Calculated properties

## ScZrRuPt (space group F4̄3m, cubic), (001)-plane biaxial strain: +1%
SOGGA results
lowest zone-center optical phonon frequency (negative if imaginary): 116.2 cm-1

## InTiZnGa (space group Pmmm, orthorhombic)
hybrid DFT (HSE06) results
lowest zone-center optical phonon frequency (negative if imaginary): 111.4 cm-1

## Mg3BeN2O (space group P4/mmm)
SevenNet-0 (machine-learned potential) results
lowest zone-center optical phonon frequency (negative if imaginary): 159.8 cm-1

## AgAl₂AsSe₂ (space group I4̄m2, tetragonal)
WC results
lowest zone-center optical phonon frequency (negative if imaginary): 37.04 cm-1

## GeSi₂ (space group P3̄m1, trigonal), (0001)-plane biaxial strain: -1.5%
DFT (r2SCAN) results
lowest zone-center optical phonon frequency (negative if imaginary): 81.36 cm-1
mean phonon thermal conductivity κ_ph at a temperature of 300 K: 81.31 W/(m K)
in-plane (⊥ c) lattice thermal conductivity at 300 K: 89.96 W/(m K)
c-axis lattice thermal conductivity at 300 K: 63.99 W/(m K)
orientation-averaged phonon thermal conductivity at 300 K for isotopically pure material: 95.25 W/(m K)

## bismuth oxyselenide (space group I4/mmm, tetragonal), (100)-plane biaxial strain: +1%
DFT-PBEsol results
lowest zone-center optical phonon frequency (negative if imaginary): 40.12 cm-1

## Sr₃BeN₂O (space group P4/mmm, tetragonal)
DFT-PBEsol results
lowest zone-center optical phonon frequency (negative if imaginary): 80.43 cm-1

## AgAl₇ (space group P1̄, triclinic)
PET-OMAD-S (machine-learned potential) results
lowest zone-center optical phonon frequency (negative if imaginary): 84.17 cm-1

## Nb₂PdSi₂ (space group Immm, orthorhombic), uniaxially strained by -1.5% along [100]
DFT-PBEsol results
lowest zone-center optical phonon frequency (negative if imaginary): 103.2 cm-1

## Mg₃HgS₄ (space group P4̄3m, cubic)
PET-OMAD-S (machine-learned potential) results
lowest zone-center optical phonon frequency (negative if imaginary): 49.95 cm-1

## AgCNS (space group R3m, rhombohedral)
DFT (r2SCAN) results
lowest zone-center optical phonon frequency (negative if imaginary): 51.41 cm-1
average high-frequency dielectric constant: 3.359
direction-averaged n(0): 1.833
birefringence n_∥ − n_⊥ relative to the optic axis: 0.274

## Pt₅Au (space group P4/mmm, tetragonal), (001)-plane biaxial strain: -2.4%
hybrid DFT (HSE06) results
lowest zone-center optical phonon frequency (negative if imaginary): 32.60 cm-1

## InGaSe₂ (space group P3m1, trigonal)
DFT (LDA) results
lowest zone-center optical phonon frequency (negative if imaginary): 15.96 cm-1

## tetragonal cesium azide
DFT (r2SCAN) results
lowest zone-center optical phonon frequency (negative if imaginary): 45.04 cm-1
average high-frequency dielectric constant: 2.544
direction-averaged n(0): 1.595
birefringence n_∥ − n_⊥ relative to the optic axis: -0.171

## CoPtF6 (space group R-3), +1.6% biaxial strain in the (10-10) plane, other dimensions held
SevenNet-l3i5 (machine-learned potential) results
lowest zone-center optical phonon frequency (negative if imaginary): 80.77 cm-1

## NaGdSe₂ (space group R3̄m, rhombohedral)
hybrid DFT (HSE06) results
lowest zone-center optical phonon frequency (negative if imaginary): 105.5 cm-1

## MnCu₄In (space group F4̄3m, cubic)
hybrid DFT (HSE06) results
lowest zone-center optical phonon frequency (negative if imaginary): 81.11 cm-1

## Li₂MgHgAs₂ (space group P4̄m2, tetragonal)
SOGGA results
lowest zone-center optical phonon frequency (negative if imaginary): 61.47 cm-1

## CaScSb (space group P4/nmm, tetragonal)
PET-OMat-S (machine-learned potential) results
lowest zone-center optical phonon frequency (negative if imaginary): 81.36 cm-1

## YAgCuGa (space group F4̄3m, cubic)
DFT-PBEsol results
lowest zone-center optical phonon frequency (negative if imaginary): 95.82 cm-1

## HfGeSeTe₃ (space group Cmc2₁, orthorhombic)
PET-OMat-S+D3(BJ) (machine-learned potential) results
lowest zone-center optical phonon frequency (negative if imaginary): 41.35 cm-1

## Pt₂IBr₃ (space group P1, triclinic)
DFT (r2SCAN) results
lowest zone-center optical phonon frequency (negative if imaginary): 28.71 cm-1
average high-frequency dielectric constant: 6.322
direction-averaged n(0): 2.514

## LaInAl (space group P6₃/mmc, hexagonal)
hybrid DFT (HSE06) results
remark: doubtful: it relaxed to a cell whose proportions differ from the given one's by over 8%
lowest zone-center optical phonon frequency (negative if imaginary): 54.33 cm-1

## SnCd₃SSe₃ (space group R3m, rhombohedral), pressurized to 0.5 GPa
SevenNet-l3i5 (machine-learned potential) results
lowest zone-center optical phonon frequency (negative if imaginary): 32.96 cm-1